Calculations on Ni2GeSi [Pmc21] with WC (remark: doubtful) yield a density of states within about 0.2 eV of the Fermi level of 0.268 states/eV per atom. Calculations on PdLuAs [P-62m, hexagonal] with r2SCAN (remark: metallic, and in good metals electrons carry most of the heat) yield a bulk over shear modulus of 2.30, a longitudinal sound speed of 4.18 km/s, a transverse sound speed of 2.20 km/s, a mean sound speed of 2.46 km/s, a Debye temperature of 277 K and a minimum lattice thermal conductivity of 0.69 W/(m K).